Calculated properties

Within r²SCAN, SrPd(SeO3)2 in C2/c, No. 15 is found to have a zz component of the Sr electric-field-gradient tensor in its principal axis system of 2.31 ×10²¹ V/m², a strontium electric field gradient (EFG) asymmetry parameter of 0.42, a Sr NQCC (absolute value) of 17.0 MHz, a maximum strontium nuclear quadrupole resonance (NQR) frequency of 2.80 MHz, a zz component of the Se electric-field-gradient tensor in its principal axis system of -34.5 ×10²¹ V/m² and a selenium electric field gradient (EFG) asymmetry parameter of 0.15. Within r²SCAN, Ca3Y2Mg4 in P-3m1, No. 164 is found to have a compression modulus of 32 GPa. Within r²SCAN, Y2Ni4Ga3Al in P-4m2, No. 115 is found to have a Ni–Ga nearest-neighbor distance of 2.36 Å, a Ni–Al nearest-neighbor distance of 2.42 Å and an Y–Ni nearest-neighbor distance of 3.07 Å. SrIrAl in P4/nmm, No. 129 was studied in r²SCAN, where its strontium 4d density of states at the Fermi energy per eV per strontium atom equals 0.24, its iridium 5d density of states at the Fermi energy per eV per iridium atom equals 0.29 and its aluminum 3p density of states at the Fermi energy per eV per aluminum atom equals 0.33. Ba2Pd2Au in Cmce (spin-orbit: if heavy) was studied in Eliashberg theory (on r2SCAN's linear response, with PBEsol's spin-orbit correction), where its ξ_0 (clean limit, r2SCAN + any SOC correction) equals 238 nm and its λ⟨ω²⟩ equals 39 meV². The (10-11) surface of HfTi6Sn4 in R-3m (9.5 Å film) was studied in HSE06, where its workfunction equals 3.82 eV. Within r²SCAN, PdPtCu2 in P4/mmm, No. 123 is found to have an absorptive part of the interband relative permittivity at 3 eV of 10 and an absorptive part of the interband relative permittivity at 5 eV of 4.8. Within r2SCAN with spin–orbit coupling, negative charge carriers (e⁻) in cubic CsSrCl3 in Pm-3m, No. 221 is found to have a thermopower at 600 K for a doping level of 1e+18 cm⁻³ of -472 uV/K, a thermopower at 600 K for a doping level of 1e+19 cm⁻³ of -278 uV/K and a thermopower at 600 K for a doping level of 1e+20 cm⁻³ of -110 uV/K. Within r2SCAN+rVV10, Pt2Mo-type VNi2 is found to have a r2SCAN+rVV10 work of adhesion to MgO(001) of 1.07 J/m2, a γ_int with MgO(001) (r2SCAN+rVV10) of 3.02 J/m2 and an adhesion-to-cohesion ratio for contact with MgO(001) at the r²SCAN-rVV10 level of 0.19. Within r²SCAN, KAg3P in P63/mmc is found to have a formation energy per atom of 0.00 eV atom⁻¹. Within HSE06, the point defect Zr(Hf) in Hf2NbPd9 in P4/mmm, No. 123 (sublattice concentration 1/4) is found to have a near-Fermi-level density of states (DOS, window half-width ≈ 0.4 eV) of 0.582 states/eV per atom. Within r2SCAN+rVV10, NaAlSbAs3 in Pnma, No. 62 is found to have a compression modulus of 34 GPa. Within r²SCAN, Ca3Ag8Ga3 in Immm, No. 71 is found to have a free-carrier plasma frequency of 4.65 eV, a r.m.s. Fermi speed of 6.15 ×10⁵ m/s, an electrical resistivity times electron MFP of 15.4 ×10⁻¹⁶ Ω m², a min. plasma freq. of 3.95 eV, a maximum Drude plasma frequency of 5.21 eV and a figure of merit ρλ along the optimal transport axis of 12.3 ×10⁻¹⁶ Ω m². Within r²SCAN, GdSeS in P21/c is found to have a theoretical E_g of 0.00 eV. LaPt2Ga in Pnma, No. 62 was studied in r²SCAN, where its zz component of the La electric-field-gradient tensor in its principal axis system equals 5.31 ×10²¹ V/m², its lanthanum electric field gradient (EFG) asymmetry parameter equals 0.91, its La NQCC (absolute value) equals 26.4 MHz, its maximum lanthanum nuclear quadrupole resonance (NQR) frequency equals 5.16 MHz, its zz component of the Ga electric-field-gradient tensor in its principal axis system equals 7.11 ×10²¹ V/m² and its gallium electric field gradient (EFG) asymmetry parameter equals 0.02. PtGe in P63/mmc was studied in HSE06, where its near-Fermi-level density of states (DOS, window half-width ≈ 0.2 eV) equals 0.311 states/eV per atom and its mean Fermi velocity ⟨v_F⟩ equals 10.92 10⁵ m/s. monolayer arsenene on NiTe2 was studied in r2SCAN+rVV10, where its unrelaxed separation energy per unit area equals 0.284 J/m2, its height of the monolayer above the substrate surface equals 3.358 Å, its contact work function equals 4.653 eV and its vacuum level change (sheet-covered minus bare surface) equals -0.175 eV. LaPt2Ga5 in Immm, No. 71 was studied in r²SCAN, where its unscreened free-carrier plasma energy ħω_p equals 5.04 eV, its unscreened plasma energy (minimum over polarisation directions) equals 4.13 eV, its energy of the lowest plasmon mode equals 13.86 eV, its −Re(ε)/Im(ε) at a wavelength of 633 nm equals 0.08, its α_s (opaque sample) equals 39 % and its T_vis of a 10 nm film equals 19 %. Within r2SCAN+rVV10, Zr5Si3(0001) [P6_3/mcm]/Bi2Te3(0001) [R-3m] is found to have a minimum interfacial distance of 2.88 Å. BeH2Br2 in C2/c was studied in HSE06, where its theoretical direct band gap equals 5.70 eV and its theoretical band gap including spin-orbit coupling equals 5.51 eV. Cs3KIn2Br6 in C2/m, No. 12 was studied in HSE06, where its theoretical direct band gap equals 4.01 eV and its theoretical band gap including spin-orbit coupling equals 3.67 eV. KIn(CO3)2 in R-3, No. 148 was studied in r²SCAN, where its average electron effective mass equals 0.96 m_e. Within r²SCAN, Sc3Fe4Ge4 in Immm is found to have a largest atomic magnetic moment of 2.55 μ_B, a net magnetization of 0.00 T, an absolute value of the spin polarization at E_F of 0.00 % and an energy by which FM order is favored over the best competing order of -50 meV per magnetic atom. an YCo3 contact on α-Ga2O3(0001) was studied in r2SCAN with HSE06 band edges (remark: this method failed its lab check), where its Schottky barrier to the conduction band equals 0.34 eV and its Schottky barrier to the valence band equals 4.28 eV. Within PBE0, rock-salt KI is found to have an elastic constant C33 of 25.5 GPa, an elastic constant C44 of 3.9 GPa and an elastic constant C66 of 3.9 GPa. In the lab, it shows a C44 of 3.7 GPa (rocksalt). Within r²SCAN, a (101)-oriented surface of Mn5Co6Si in Immm, No. 71 is found to have a surface formation energy of 2.46 J/m2. Within LDA, MgZrHg in P4/nmm, No. 129 is found to have an atomic volume of 20.4 Å³/atom. Sr3YbI8 in Cm was studied in r2SCAN+rVV10, where its Yb 5d orbital occupancy per atom equals 1.5, its Yb 4f orbital occupancy per atom equals 14, its Yb 4f-band center vs. VBM (occupied states) equals -0.01 eV, its I 5p orbital occupancy per atom equals 5.6 and its I 5p-band center vs. VBM (occupied states) equals -4.25 eV. Within MS2, Cs2AuAs in Cmcm, No. 63 is found to have a hole effective mass (harmonic mean over directions) of 1.053 m_e. MgTiZn6 in P4/mmm, No. 123 was studied in r²SCAN, where its Ti NQCC (absolute value) equals 1.02 MHz and its maximum titanium nuclear quadrupole resonance (NQR) frequency equals 0.219 MHz. AgZnGeTe3 in P2_1/c, No. 14 was studied in r²SCAN, where its theoretical direct band gap equals 1.14 eV. Within r2SCAN+rVV10, CsNpS3 in Pm-3m, No. 221 is found to have a N(E_F) with SOC of 0.37 per eV per atom.